Cu5Sn6Sb2 (R-3m)
functional: r²SCAN+rVV10
magnetic moment: 0.00 μB per formula unit

BaCuB2O5 (C2)
functional: BLYP
remark: in its own antiferromagnetic order
magnetic moment per formula unit: 0.00 μB